Measurements on CdI2 (α, hexagonal) find a heat capacity of 80 J/(mol K). When 6H-CdI2 (P3m1, #156) is calculated with r²SCAN+rVV10, the molar heat capacity at constant volume at 50 K is 48.6 J/(mol K), the molar heat capacity at constant volume at 100 K is 66.3 J/(mol K), the molar heat capacity at constant volume at 200 K is 72.6 J/(mol K), the molar heat capacity at constant volume at 298 K is 73.8 J/(mol K), the molar heat capacity at constant volume at 600 K is 74.7 J/(mol K) and the molar heat capacity at constant volume at 1000 K is 74.7 J/(mol K). When Be1 Mg1 P4 Sn2 (I-4, #82) is calculated with r2SCAN, the entropy of lattice vibrations at 50 K is 18.4 J/(mol K), the entropy of lattice vibrations at 100 K is 59.2 J/(mol K), the entropy of lattice vibrations at 200 K is 138.4 J/(mol K), the entropy of lattice vibrations at 298 K is 201.6 J/(mol K), the entropy of lattice vibrations at 600 K is 329.6 J/(mol K) and the entropy of lattice vibrations at 1000 K is 428.8 J/(mol K). We ran r2SCAN on SrIn7Sn4 (P-1) and found that its energy above the convex hull is 64 meV per atom, its crystal binding energy relative to isolated atoms is 2.74 eV per atom, its DOS at E_F is 0.36 per eV per atom, its bare Sommerfeld coefficient is 10.3 mJ/(mol K²), its density ρ is 6.66 g/cm3 and its ΔH_f (incl. SOC) is -0.110 eV per atom. We ran r2SCAN on Sc4BiPSe2 (P2/m) and found that its energy above the convex hull is 83 meV per atom, its crystal binding energy relative to isolated atoms is 4.88 eV per atom, its DOS at E_F is 0.47 per eV per atom, its bare Sommerfeld coefficient is 8.88 mJ/(mol K²), its density ρ is 5.53 g/cm3 and its ΔH_f (incl. SOC) is -1.516 eV per atom.